First-principles data

- trigonal manganese monotelluride (space group P-3m1): r2SCAN+rVV10 cell volume 119.8 Å³, number of formula units Z 2
- NbRuSi (space group Pnma): BEEF-vdW unit-cell volume 179.5 Å³, number of atoms in the cell 12, volume per atom 14.95 Å³
- monoclinic CuAgGe2N2O2 (space group Pm): MACE-MPA-0 (machine-learned potential) volume of the conventional unit cell (Z = 1) 118.4 Å³, volume per atom 14.81 Å³
- MgZn3Te4 (space group P-4m2): vdW-DF-cx volume of the conventional unit cell 237.2 Å³, number of formula units Z 1
- orthorhombic FeCoNi2 (space group Pmma): EAM (force field) unit cell volume (8 atoms) 89.21 Å³
- orthorhombic TiNiSi2 (space group Pmn21): BEEF-vdW conventional cell volume 104.6 Å³, number of atoms in the cell 8
- cubic Li3Tl (space group Fm-3m): SOGGA conventional cell volume (Z = 4) 282.9 Å³
- tetragonal Y4Ag3Zn (space group P4/mmm): PET-MAD-S 1.6 (machine-learned potential) unit cell volume 189.1 Å³, number of atoms in the cell 8
- triclinic Cs2Ag2ZrS3Se (space group P1): r²SCAN unit-cell volume 272.3 Å³, number of formula units Z 1, volume per atom 30.26 Å³
- triclinic CuAg3Si2Se6 (space group P1): r²SCAN cell volume (Z = 1) 280.7 Å³, volume per atom 23.39 Å³
- orthorhombic TiRuSi (space group Pnma): GGA-PBEsol volume of the unit cell (12 atoms) 170.0 Å³, volume per atom 14.17 Å³
- RuCo2NiAl4 (space group P4/mmm): DFT-LDA volume of the unit cell (Z = 1) 92.79 Å³
- orthorhombic Y2ScInN4 (space group Pmmm): r²SCAN unit cell volume 107.7 Å³, number of formula units Z 1
- orthorhombic Sr4TiRuO8 (space group Cmmm): r²SCAN volume of the conventional unit cell 384.4 Å³, number of formula units Z 2
- B20 nickel monosilicide (space group P213): MACE-MPA-0 (machine-learned potential) unit cell volume (8 atoms) 89.61 Å³
- orthorhombic PdNiZn2 (space group Pmmm): GGA-PBE cell volume V (Z = 1) 53.13 Å³